DFT results

| compound | space group | theory | result |
|---|---|---|---|
| EuAu5Ga | I-4m2 | r2SCAN | electric field gradient Vzz at Eu -3.09 ×10²¹ V/m²; Eu-site field-gradient asymmetry parameter 0.00; magnitude of CQ(Eu) 67.5 MHz; highest nuclear quadrupole resonance frequency of europium 20.2 MHz; electric field gradient Vzz at Ga -3.83 ×10²¹ V/m²; Ga-site field-gradient asymmetry parameter 0.00 |
| orthorhombic C5H4INO | No. 33 | r2SCAN+rVV10 | electric field gradient Vzz at O 14.5 ×10²¹ V/m²; O-site field-gradient asymmetry parameter 0.41; magnitude of CQ(O) 8.98 MHz; highest nuclear quadrupole resonance frequency of oxygen 2.61 MHz; electric field gradient Vzz at N -8.04 ×10²¹ V/m²; N-site field-gradient asymmetry parameter 0.09 |
| monoclinic Rh2SrSi9 | No. 15 | r2SCAN | electric field gradient Vzz at Sr 0.24 ×10²¹ V/m²; Sr-site field-gradient asymmetry parameter 0.74; magnitude of CQ(Sr) 1.75 MHz; highest nuclear quadrupole resonance frequency of strontium 0.279 MHz |
| LaYPd5Ge2 | P4/mmm | r2SCAN | electric field gradient Vzz at La 1.04 ×10²¹ V/m²; La-site field-gradient asymmetry parameter 0.00; magnitude of CQ(La) 5.21 MHz; highest nuclear quadrupole resonance frequency of lanthanum 1.12 MHz; electric field gradient Vzz at Y -2.66 ×10²¹ V/m²; Y-site field-gradient asymmetry parameter 0.00 |
| rhombohedral Mg9Sc2Sr | No. 166 | r2SCAN | electric field gradient Vzz at Sc 0.98 ×10²¹ V/m²; Sc-site field-gradient asymmetry parameter 0.00; magnitude of CQ(Sc) 5.20 MHz; highest nuclear quadrupole resonance frequency of scandium 1.11 MHz |
| AgCuRhO4 | Imma | r2SCAN+U | electric field gradient Vzz at Ag 4.73 ×10²¹ V/m²; Ag-site field-gradient asymmetry parameter 0.26; electric field gradient Vzz at Cu -11.4 ×10²¹ V/m²; Cu-site field-gradient asymmetry parameter 0.32; magnitude of CQ(Cu) 60.9 MHz; highest nuclear quadrupole resonance frequency of copper 31.0 MHz |
| FeC6O2N6H8 | C2/m | r2SCAN+rVV10 | electric field gradient Vzz at Fe 18.6 ×10²¹ V/m²; Fe-site field-gradient asymmetry parameter 0.11; electric field gradient Vzz at O -17.1 ×10²¹ V/m²; O-site field-gradient asymmetry parameter 0.77; magnitude of CQ(O) 10.6 MHz; highest nuclear quadrupole resonance frequency of oxygen 2.91 MHz |
| monoclinic Sn2La5 | No. 15 | r2SCAN | electric field gradient Vzz at Sn 5.53 ×10²¹ V/m²; Sn-site field-gradient asymmetry parameter 0.98 |